First-principles data

At the r²SCAN+SOC level, MgSb2Se4 (#36) shows a valence spin splitting of 68 meV and a conduction spin splitting of 19 meV.
According to r²SCAN, MnCoNiIn intermetallic (#216) has a log moment slope with log volume of 0.47 and a hydrostatic bulk modulus of 144 GPa.
At the r²SCAN+rVV10 level, KZn2PuCl8 (R-3) shows a distance to the next valence band of its spin of 0.19 eV and a distance to the valence top of the other spin of 1.30 eV.
At the Boltzmann equation in r²SCAN level, CdZn2Te3 (Cc) shows a share of the lattice thermal conductivity that is tunnelling between modes at 300 K by the Boltzmann equation in r2SCAN of 1.99 %, a ratio of the best direction's lattice thermal conductivity to the worst's at 300 K by the Boltzmann equation in r2SCAN of 1.14, a lattice thermal conductivity in its worst direction at 300 K by the Boltzmann equation in r2SCAN of 5.60 W/(m K), a mean width of the phonons, as a share of their frequency, in r2SCAN at 300 K of 1.2 % and a mean lattice thermal conductivity in r2SCAN at 300 K of 6.01 W/(m K).
At the PET-OMat-S (machine-learned potential) level, In7P2As3Sb2 (R3m) (-2.25% uniaxial strain along [1-100], other dimensions held) shows an energy relative to the unstrained cell of 3.951 meV/atom and a uniaxial stress, positive in tension of -1.844 GPa.
At the r²SCAN level, YMnAl intermetallic (#74) shows a magnetic moment of 0.00 μB per atom.
At the TPSS level, HfAl2Si (hafnium aluminum silicide) (#119) shows a formation energy of -0.40 eV per atom.
At the r²SCAN+rVV10 level, SrBi (C2/m) shows a nearest neighbours (Bi–Bi) of 3.11 Å and a nearest neighbours (Sr–Bi) of 3.40 Å.
At the r²SCAN level, CuAuBe4 intermetallic (#216) shows a plasma frequency of 5.41 eV, a rms Fermi velocity of 9.27 ×10⁵ m/s and a resistivity times mean free path of 15.8 ×10⁻¹⁶ Ω m².
According to r²SCAN, NaCaSbO4 (#62) has a volume of 12.6 Å³ per atom.
In experiments on ZnGeP2 (I-42d), a = 5.465, c = 10.771 Å (chalcopyrite, 298 K). According to SCAN, chalcopyrite ZnGeP2 (I-42d) has a lattice constant a of 5.433 Å and a lattice constant c of 10.713 Å.
At the HSE06 level, RbFeOsO6 (rubidium iron osmium oxide) (#149) shows a theoretical band gap of 1.68 eV.